Formula	Symmetry	Theory	Remark	Theoretical direct band gap deformation potential ∂E_g,dir/∂ln V [eV]	Modulus of hydrostatic compression [GPa]
Sr3ZnON2	P4/mmm, no. 123	r2SCAN	-	-2.22	77.3
Ho2Zn(SO4)2(TeO3)2	P-1	r2SCAN	4f levels left out	-0.37	50.9
BaSrHfO4	I4mm, no. 107	r2SCAN	-	-0.26	125
C2H10GaN	C2/c, no. 15	r²SCAN+rVV10	-	0.78	8.3